Within DFT-r2SCAN, Pd7Zn3 (space group C2/m) is found to have a unit-cell volume (20 atoms) of 289.0 Å³.